DFT results

monazite-type BiPO4 in P21/c by r2SCAN → density 6.80 g/cm³, cohesive energy 4.93 eV/atom; vs observed: BiPO4 (P21/m): density = 6.323 g/cm³
Cu2SeS in P3m1 by PBEsol with the coupling to phonons → Sommerfeld coefficient γ 10.91 mJ/(mol K²)
rock-salt scandium arsenide in Fm-3m by r2SCAN → bulk modulus 92 GPa
MoZr3N4 in P-6m2 by PBEsol → lowest optical phonon at the zone centre (negative if imaginary) 36.78 cm⁻¹, resistivity from phonons at 300 K (in the basal plane) 129.2 μΩ cm, resistivity from phonons at 300 K (along c) 92.54 μΩ cm, electron-phonon coupling constant λ 1.634, electrons' mean free path at 300 K 1.746 nm
L12 Ag3In, -0.5% biaxial strain in the (001) plane by r2SCAN (remark: doubtful: the k-mesh, or the interpolation on it, may be too coarse) → lowest optical phonon at the zone centre (negative if imaginary) 86.24 cm⁻¹
Ca2Pd3Sb in R-3m by PBEsol → volume 19.7 Å³ per atom
K3TeO3F3 in R3 by r²SCAN+rVV10 → density 3.48 g/cm³, energy above competing phases 6 meV/atom, cohesive energy 3.84 eV/atom
InSbNAs in P3m1 by r²SCAN+rVV10 (remark: doubtful: the gap is so narrow that the bands may be crossed or inverted) → calculated smallest direct gap 0.260 eV
WNb in Pm-3m by r2SCAN → electron-phonon coupling constant λ 0.277, electrons' mean free path at 300 K 15.58 nm
Li4MgSi2 in R3m by r2SCAN → magnetic moment 0.00 μB per atom
Rb2LiLaH6 in Fm-3m, no spin by r2SCAN → bulk modulus 18 GPa
PbAs2O6 in P-31m by PET-OMAD-S (machine-learned potential) → shear modulus (Hill average) 54.44 GPa, Young's modulus (Hill average) 141.4 GPa, elastic constant C11 258.2 GPa, elastic constant C12 110.1 GPa, elastic constant C13 63.14 GPa, elastic constant C33 137.5 GPa
NaCa2BiH2 in Cmcm by G0W0 with spin-orbit coupling → calculated band gap 2.07 eV
molybdomenite (lead selenite), lead-site gold (AuPb), 1 in 6 by PBE0 (remark: doubtful) → calculated widest gap near the Fermi level 2.337 eV; vs observed: undoped PbSeO3 (P21/m): band gap = 3.17 eV
niobium phosphide in P-6m2 by LDA → density of states within about 0.2 eV of the Fermi level 0.262 states/eV per atom, mean Fermi velocity 3.254 10⁵ m/s, Drude plasma energy (mean over directions) 2.366 eV, Drude plasma energy (in the basal plane) 2.089 eV, Drude plasma energy (along c) 2.841 eV, resistivity times mean free path, ρλ (mean over directions) 36.29 10⁻¹⁶ Ω m²
GaSbO4 in Cmmm by r2SCAN → density 6.57 g/cm³, energy above competing phases -99 meV/atom, cohesive energy 4.59 eV/atom; vs observed: GaSbO4 (tetragonal, P42/mnm): density = 6.57 g/cm³ (powder, from lattice parameters, X-ray density)